According to DFT (r2SCAN), Fe1 S1 Se1 (space group Pmn2₁) has an elastic constant (C11) of 272 GPa, an elastic constant (C12) of 40.4 GPa, an elastic constant (C13) of 89.8 GPa, an elastic constant (C22) of 351 GPa, an elastic constant (C23) of 41.0 GPa and an elastic constant (C33) of 279 GPa.
According to DFT-PBEsol, SrH4O2Br2 (space group C2/m) has a static dielectric constant of 4.4.
At the hybrid DFT (HSE06) level, Ba1 Bi4 Sr5 (space group C2/m) shows a calculated band gap of 0.00 eV.
At the r²SCAN+U+rVV10 level, Cl14 K6 V3 (space group P3) shows a net magnetic moment of 0.30 μB/atom.